Calculated properties

DFT (PBE) run on Nb3CN2 [Pmmm] finished: unit-cell volume (Z = 2) = 131.6 Å³
r2SCAN meta-GGA run on LiMn2Pd3 [I41/amd] finished: unit-cell volume = 349.7 Å³, number of formula units Z = 4
PET-OMat-S (machine-learned potential) run on LiN3 [R-3m] finished: unit-cell volume (hexagonal axes) = 135.1 Å³, number of atoms in the cell = 12
PET-MAD-S 1.6 (machine-learned potential) run on Ra3Sr3Te2O4 [P-1] finished: unit-cell volume (Z = 1) = 372.5 Å³
DFT (PBEsol) run on Cu3I2ClBr6 [C2/m] finished: unit-cell volume = 626.5 Å³, number of atoms in the cell = 24
PET-OMat-S (machine-learned potential) run on V2Se8I [I422] finished: unit-cell volume = 1204 Å³, number of atoms in the cell = 44
rVV10 run on AsSb3Se4Te2 [Pm] finished: unit-cell volume = 293.1 Å³, number of atoms in the cell = 10
r2SCAN meta-GGA run on Ag2AuCrS4 [Pbam] finished: unit-cell volume (16 atoms) = 318.2 Å³
r2SCAN meta-GGA run on Ag3NbI2F6 [C2/m] finished: unit-cell volume (24 atoms) = 507.1 Å³
PET-OMat-S (machine-learned potential) run on Pd2AgRu [Fm-3m] finished: unit-cell volume = 255.1 Å³, number of formula units Z = 4, volume per atom = 15.94 Å³
PW91 run on Ti2V [P-6m2] finished: unit-cell volume (Z = 1) = 47.88 Å³
rVV10 run on In2Sb2TeS5 [Cm] finished: unit-cell volume = 523.6 Å³, number of formula units Z = 2
r2SCAN meta-GGA run on Y6PtAs2Se3 [C2/m] finished: unit-cell volume (Z = 2) = 587.5 Å³
DFT (PBEsol) run on BaSr2Zn3O6 [C2] finished: unit-cell volume = 371.1 Å³, number of atoms in the cell = 24, volume per atom = 15.46 Å³
r2SCAN meta-GGA run on Nb6Co3NiSi2 [R-3m] finished: unit-cell volume (hexagonal axes, 72 atoms) = 1038 Å³
r2SCAN+rVV10 run on Ba4Al4Sn19 [I-43m] finished: unit-cell volume (Z = 2) = 1712 Å³
r2SCAN meta-GGA run on In2IrO6 [P42/mnm] finished: unit-cell volume = 220.9 Å³, number of atoms in the cell = 18
DFT (PBE) run on CdHgS2 [P3m1] finished: unit-cell volume = 106.0 Å³, number of formula units Z = 1
DFT (PBEsol) run on SnGeO4 [I41/a] finished: unit-cell volume (24 atoms) = 249.3 Å³
DFT (PBEsol) run on La2Mg6SiGe [Amm2] finished: unit-cell volume (20 atoms) = 476.7 Å³, volume per atom = 23.83 Å³
r2SCAN meta-GGA run on rocksalt zirconium nitride finished: unit-cell volume (8 atoms) = 96.56 Å³, volume per atom = 12.07 Å³
DFT (PBEsol) run on ZrIr2Si [Cmcm] finished: unit-cell volume (Z = 4) = 244.7 Å³
HSE06 hybrid DFT run on Rb2CuAuI2Br4 [Fmmm] finished: unit-cell volume = 1454 Å³, number of atoms in the cell = 40
r2SCAN+rVV10 run on Cs2BiBr6 [Fm-3m] finished: unit-cell volume (36 atoms) = 1286 Å³